## Pd2RhSb (P4/mmm)
DFT (r2SCAN) results
ħω_p: 2.51 eV
root-mean-square Fermi velocity: 3.56 ×10⁵ m/s
product of resistivity and mean free path: 28.6 ×10⁻¹⁶ Ω m²
lowest Drude plasma frequency: 2.35 eV
maximum plasma frequency: 2.59 eV
best-axis ρλ: 28.3 ×10⁻¹⁶ Ω m²

## PdTbGe$_{2}$ (Immm)
DFT (r2SCAN) results
ħω_p: 3.59 eV
root-mean-square Fermi velocity: 5.40 ×10⁵ m/s
product of resistivity and mean free path: 22.3 ×10⁻¹⁶ Ω m²
lowest Drude plasma frequency: 2.46 eV
maximum plasma frequency: 4.32 eV
best-axis ρλ: 16.1 ×10⁻¹⁶ Ω m²

## Ga$_{2}$Ru$_{4}$MgSc (P4/mmm)
DFT (r2SCAN) results
ħω_p: 5.17 eV
root-mean-square Fermi velocity: 3.90 ×10⁵ m/s
product of resistivity and mean free path: 7.95 ×10⁻¹⁶ Ω m²
lowest Drude plasma frequency: 5.07 eV
maximum plasma frequency: 5.21 eV
best-axis ρλ: 7.94 ×10⁻¹⁶ Ω m²

## In$_{3}$PdY$_{2}$ (Pmm2)
DFT (r2SCAN) results
ħω_p: 4.10 eV
root-mean-square Fermi velocity: 5.35 ×10⁵ m/s
product of resistivity and mean free path: 17.3 ×10⁻¹⁶ Ω m²
lowest Drude plasma frequency: 2.98 eV
maximum plasma frequency: 5.30 eV
best-axis ρλ: 11.2 ×10⁻¹⁶ Ω m²

## Cu$_{4}$RhMg$_{5}$ (P4/mmm)
DFT (r2SCAN) results
ħω_p: 6.38 eV
root-mean-square Fermi velocity: 8.99 ×10⁵ m/s
product of resistivity and mean free path: 11.5 ×10⁻¹⁶ Ω m²
lowest Drude plasma frequency: 5.44 eV
maximum plasma frequency: 6.81 eV
best-axis ρλ: 10.3 ×10⁻¹⁶ Ω m²

## La2PtTe (R-3m)
r2SCAN+rVV10 results
ħω_p: 2.37 eV
root-mean-square Fermi velocity: 4.05 ×10⁵ m/s
product of resistivity and mean free path: 37.5 ×10⁻¹⁶ Ω m²
lowest Drude plasma frequency: 1.67 eV
maximum plasma frequency: 2.65 eV
best-axis ρλ: 30.8 ×10⁻¹⁶ Ω m²

## Ca3Pd3Pt (Cmcm)
DFT (r2SCAN) results
ħω_p: 3.18 eV
root-mean-square Fermi velocity: 4.54 ×10⁵ m/s
product of resistivity and mean free path: 24.2 ×10⁻¹⁶ Ω m²
lowest Drude plasma frequency: 2.54 eV
maximum plasma frequency: 3.96 eV
best-axis ρλ: 15.9 ×10⁻¹⁶ Ω m²

## RuLaGeO (P4/nmm)
r2SCAN+rVV10 results
ħω_p: 2.94 eV
root-mean-square Fermi velocity: 3.85 ×10⁵ m/s
product of resistivity and mean free path: 23.0 ×10⁻¹⁶ Ω m²
lowest Drude plasma frequency: 0.52 eV
maximum plasma frequency: 3.58 eV
best-axis ρλ: 15.6 ×10⁻¹⁶ Ω m²

## In$_{2}$Ni$_{3}$Ti$_{2}$ (R$\bar{3}$m)
DFT (r2SCAN) results
ħω_p: 1.72 eV
root-mean-square Fermi velocity: 1.95 ×10⁵ m/s
product of resistivity and mean free path: 36.4 ×10⁻¹⁶ Ω m²
lowest Drude plasma frequency: 1.65 eV
maximum plasma frequency: 1.87 eV
best-axis ρλ: 28.2 ×10⁻¹⁶ Ω m²

## MgEuBaTe$_{3}$ (Cmcm)
r2SCAN+rVV10 results
ħω_p: 0.25 eV
root-mean-square Fermi velocity: 1.67 ×10⁵ m/s
lowest Drude plasma frequency: 0.20 eV
maximum plasma frequency: 0.32 eV
transport spin polarization: 98 %

## BaTiTe3 (C2221)
r2SCAN+rVV10 results
ħω_p: 1.51 eV
root-mean-square Fermi velocity: 4.18 ×10⁵ m/s
product of resistivity and mean free path: 94.3 ×10⁻¹⁶ Ω m²
lowest Drude plasma frequency: 1.02 eV
maximum plasma frequency: 2.18 eV
best-axis ρλ: 45.9 ×10⁻¹⁶ Ω m²

## AlAgBa$_{4}$ (P4/mmm)
r2SCAN+rVV10 results
ħω_p: 2.29 eV
root-mean-square Fermi velocity: 3.58 ×10⁵ m/s
product of resistivity and mean free path: 36.3 ×10⁻¹⁶ Ω m²
lowest Drude plasma frequency: 0.60 eV
maximum plasma frequency: 2.77 eV
best-axis ρλ: 24.9 ×10⁻¹⁶ Ω m²

## Pt$_{5}$HfSb (P4/mmm)
DFT (r2SCAN) results
ħω_p: 3.17 eV
root-mean-square Fermi velocity: 4.01 ×10⁵ m/s
product of resistivity and mean free path: 21.3 ×10⁻¹⁶ Ω m²
lowest Drude plasma frequency: 3.07 eV
maximum plasma frequency: 3.22 eV
best-axis ρλ: 21.0 ×10⁻¹⁶ Ω m²

## ScPt2Al (Pmmm)
DFT (r2SCAN) results
ħω_p: 5.79 eV
root-mean-square Fermi velocity: 7.90 ×10⁵ m/s
product of resistivity and mean free path: 12.1 ×10⁻¹⁶ Ω m²
lowest Drude plasma frequency: 4.07 eV
maximum plasma frequency: 7.41 eV
best-axis ρλ: 7.56 ×10⁻¹⁶ Ω m²

## RhPtSn4 (P4/mmm)
DFT (r2SCAN) results
ħω_p: 5.49 eV
root-mean-square Fermi velocity: 9.55 ×10⁵ m/s
product of resistivity and mean free path: 16.6 ×10⁻¹⁶ Ω m²
lowest Drude plasma frequency: 5.29 eV
maximum plasma frequency: 5.60 eV
best-axis ρλ: 16.2 ×10⁻¹⁶ Ω m²

## In$_{3}$Cu$_{2}$Sr (P6/mmm)
DFT (r2SCAN) results
ħω_p: 5.82 eV
root-mean-square Fermi velocity: 9.77 ×10⁵ m/s
product of resistivity and mean free path: 14.8 ×10⁻¹⁶ Ω m²
lowest Drude plasma frequency: 5.80 eV
maximum plasma frequency: 5.88 eV
best-axis ρλ: 14.4 ×10⁻¹⁶ Ω m²